DFT results

[HSE06] MoRhNi [P63/mmc] (remark: doubtful): cell volume = 79.27 Å³, number of formula units Z = 2, volume per atom = 13.21 Å³
[PBEsol] In5LiTe8 [C2, No. 5]: cell volume = 954.1 Å³, number of formula units Z = 2
[r²SCAN] Ni5P4 [P63mc, No. 186]: cell volume = 429.1 Å³, number of formula units Z = 4
[r2SCAN+rVV10] K2SnI4 [Cmmm]: cell volume (Z = 2) = 651.8 Å³
[MACE-MPA-0 (machine-learned potential)] H2V2O5 [C2/m, No. 12]: cell volume (Z = 2) = 182.0 Å³
[r²SCAN] InAlSn [F-43m]: cell volume (Z = 4) = 310.9 Å³
[r²SCAN] GaY3N [Pm-3m, No. 221]: cell volume = 106.3 Å³, number of formula units Z = 1
[r²SCAN] Al4CoSc3 [Im-3m, No. 229]: cell volume = 284.4 Å³, number of atoms in the cell = 16
[MACE-MPA-0 (machine-learned potential)] TiCd [P-6m2, No. 187]: cell volume = 117.0 Å³, number of formula units Z = 3
[r2SCAN+rVV10] AlGeO6As [P1, No. 1]: cell volume (Z = 1) = 119.6 Å³, volume per atom = 13.29 Å³
[MACE-MPA-0 (machine-learned potential)] HgBa2FeO4 [P4/mmm] (remark: doubtful: it relaxed to a cell whose proportions differ from the given one's by over 8%): cell volume (8 atoms) = 166.9 Å³
[r²SCAN] MgNaP [P-62m, No. 189]: cell volume = 177.9 Å³, number of atoms in the cell = 9